We ran r²SCAN on Ti₃La₆S₁₄(01-11) (space group #143) (top layer half a layer of LaS, then La, from the bulk band edges) and found that its surface ionisation energy is 3.75 eV.

We ran HSE06 with spin–orbit coupling on mobile holes (h⁺) in Bi₄GeTe₇ (space group #164) and found that its Seebeck coefficient S at T = 300 K and doping concentration 1e+18 cm⁻³ is 33 μV K⁻¹, its Seebeck coefficient S at T = 300 K and doping concentration 1e+19 cm⁻³ is 151 μV K⁻¹ and its Seebeck coefficient S at T = 300 K and doping concentration 1e+20 cm⁻³ is 120 μV K⁻¹.